Simulation summary

crystal & space group & system & functional & remark & energy of formation [eV] \\
\hline
orthorhombic CaCuSn & Imm2, no. 44 & V_Cu⁰, site 4d at 0 0.07 0.38, Cu-rich & r²SCAN & - & 0.62 \\
rhombohedral Ca2LuSbO6 & R-3, no. 148 & V_Ca⁰, 40-atom cell, from the pure elements & r²SCAN+D3(BJ)-ATM & - & 9.89 \\
cubic Cs2NaAsBr6 & Fm-3m, no. 225 & H_i⁰, 30-atom cell, from the pure elements & PET-OMat-S (machine-learned potential) & - & 1.21 \\
hexagonal V2CAs & P63/mmc, no. 194 & Va_V⁰, V-rich & r²SCAN & - & 3.00 \\
ε-FeSi & - & V_Fe⁰, Fe-rich & r²SCAN & - & 1.07 \\
SrIrCuZn & R3m & neutral Sr vacancy, 32-atom cell, from the pure elements & HSE06 & doubtful: it includes the strain energy of another functional's geometry & 3.09 \\
cubic CuS2 & Pa-3, no. 205 & V_Cu⁰, 24-atom cell, S-rich & MACE-MPA-0 (machine-learned potential) & - & 0.56 \\
tetragonal MnFe3N4 & I-42m, no. 121 & Mn_Fe⁰ (site 2 of 2), 32-atom cell, from the pure elements & PBEsol & - & -0.31 \\